SnB2TiS6 (R-3), (0001) biaxial strain, ε∥ = +1%, ε⊥ = 0 by DFT (PBEsol) => lowest optical phonon frequency at Γ (imaginary shown as negative) 53.38 cm-1
Cu2Ni2CaSi (Cmmm) by r2SCAN meta-GGA => ρ(300 K) 15.0 μΩ cm
Rh2La3CaSi6 (P6/mmm) by r2SCAN meta-GGA => formation enthalpy -0.91 eV per atom
PdNi3Si4 (Amm2) by DFT (PBEsol) => lowest optical phonon frequency at Γ (imaginary shown as negative) 122.6 cm-1, electron-phonon coupling parameter 0.254, electron mean free path (EMFP) at room temperature 12.40 nm
Al6Ga2Cu (Immm) by r2SCAN meta-GGA => Ga quadrupolar coupling constant CQ (absolute value) 0.991 MHz, highest nuclear quadrupole resonance frequency of gallium 0.570 MHz
Nb6InS8 (P-3) by r2SCAN meta-GGA => elastic stiffness constant C15 -0.3 GPa
MnBaF4 (Cmc21) by r2SCAN+U => hole effective mass along the c axis 43 m_e
Hf2PdZn6 (P-3m1) by r2SCAN meta-GGA => orbital-resolved DOS at EF for Hf 5d (eV⁻¹ per Hf atom) 1.35, orbital-resolved DOS at EF for Pd 4d (eV⁻¹ per Pd atom) 0.37, orbital-resolved DOS at EF for Zn 3d (eV⁻¹ per Zn atom) 0.015
Al2WTi3 (P-3m1) by r2SCAN meta-GGA => lowest optical phonon frequency at Γ (imaginary shown as negative) 140.5 cm-1
Bi2DyO4I (P4/mmm), bismuth-on-dysprosium antisite by DD-RSH-CAM (remark: further charges may be stable; 4f levels left out) => (2+/+) defect level above the top of the valence band 0.05 eV, (2+/+) defect level below the bottom of the conduction band 2.55 eV, (+/0) defect level above the top of the valence band 0.05 eV, (+/0) defect level below the bottom of the conduction band 2.54 eV
A15 W, substitutional zinc dopant (12-fold site), 1 out of 32 by r2SCAN+SOC => density of states within about 0.4 eV of the Fermi energy 0.397 states/eV per atom
β-Rh2As by r2SCAN meta-GGA => principal component of the electric field gradient at the arsenic site -5.24 ×10²¹ V/m², As quadrupolar asymmetry parameter ηQ 0.18, As quadrupolar coupling constant CQ (absolute value) 39.4 MHz, highest nuclear quadrupole resonance frequency of arsenic 19.8 MHz